LiBrO3 [P21, #4]
functional: r²SCAN+rVV10
E_hull: 92 meV per atom
E_coh: 2.97 eV/atom
mass density: 3.03 g/cm^3
measured: LiBrO3 (phase not stated): density 3.62 g/cm³ (298 K, pycnometry)

CaMg4Pd5 [P4/mmm]
functional: r²SCAN
second-order elastic constant C11: 95.6 GPa
second-order elastic constant C12: 89.9 GPa
second-order elastic constant C13: 82.5 GPa
second-order elastic constant C33: 131 GPa
second-order elastic constant C44: 48.1 GPa
second-order elastic constant C66: 47.4 GPa

MgTi4Co5 [P4/mmm, #123]
functional: r²SCAN
local magnetic moment on Mg: -0.07 μ_B

Fe6GaGe [P-6m2]
functional: r²SCAN + spin-orbit coupling
magnetocrystalline anisotropy constant: -1.19 MJ/m³
magnetic anisotropy ΔE: -0.12 meV per magnetic atom
spin contribution to the magnetization: 1.79 T